BN(0001) (P63/mmc) on a RbAlF4(100) (P4/mbm) substrate / r²SCAN+rVV10 / interface separation energy 0.253 J m⁻² / shortest interatomic distance across the interface 2.72 Å / interface dipole (ID) 0.0777 eV
LiCa7Ge3H3 (space group Pnma), Co on Li's site, in the growth that favours it most / r²SCAN with HSE06 band edges (remark: further charges may be stable) / ΔHf (EF = E_VBM + Eg/2) 0.99 eV
tetragonal Ga3PdPr (space group I-4m2) / r²SCAN / volume 19.2 Å³/atom
cubic TiMn2Ge (space group Fm-3m) / r²SCAN / modulus of rigidity (G) 52 GPa / Young's modulus 133 GPa
orthorhombic Ti2AlO5 (space group Cmcm) / r²SCAN+U / bulk modulus B0 201 GPa
HgCdS2 (space group P3m1) / r²SCAN+rVV10 / bulk modulus B0 62 GPa
hexagonal AlCoSm3S7 (space group P63) / r²SCAN / avg. Bader vol. (Sm) 17.5 Å^3 / avg. Bader vol. (Co) 10.7 Å^3 / avg. Bader vol. (Al) 4.9 Å^3 / avg. Bader vol. (S) 26.7 Å^3
tetragonal ordered ZnS0.8Te0.2 (space group I-4) / GGA-PBEsol / calculated energy gap 1.78 eV